formula	space group	method	remark	result
Al₆AsSb₅	P3m1	DFT (LDA)	-	unit cell volume 332.6 Å³; number of formula units Z 1
PbCdSe₂	R3̄m	DFT (r2SCAN)	-	unit cell volume (hexagonal axes, 12 atoms) 313.2 Å³; volume per atom 26.10 Å³
Mg₃ZnS₃Te	Pm	DFT-PBEsol	-	unit cell volume 191.3 Å³; number of formula units Z 1
Co₂CuAl₂	I4/mmm	MACE-MPA-0 (machine-learned potential)	doubtful: it relaxed to a cell whose proportions differ from the given one's by over 8%	unit cell volume 120.7 Å³; number of formula units Z 2
CdZn4SSe4	I-4m2	r²SCAN+rVV10	-	unit cell volume 457.2 Å³; number of formula units Z 2; volume per atom 22.86 Å³
Ca₄PdAu₃	I4/mmm	DFT (r2SCAN)	-	unit cell volume (16 atoms) 367.8 Å³
ZrNi4P2	P42/mnm	r²SCAN+rVV10	-	unit cell volume (14 atoms) 167.2 Å³
Ag₂CO₃	P6₃/mmc	PBEsol+D3	-	unit cell volume (12 atoms) 158.2 Å³; volume per atom 13.18 Å³
PtCuAl₂	P2/m	DFT-PBE	-	unit cell volume (4 atoms) 57.58 Å³
Ga3BN2As2	Cm	PET-MAD-S 1.6 (machine-learned potential)	-	unit cell volume (16 atoms) 233.6 Å³
TiNi4Ge	C2/m	DFT (r2SCAN)	-	unit cell volume 139.7 Å³; number of formula units Z 2
Fe₈GaC₄	I4/m	MACE-MPA-0 (machine-learned potential)	-	unit cell volume (26 atoms) 255.8 Å³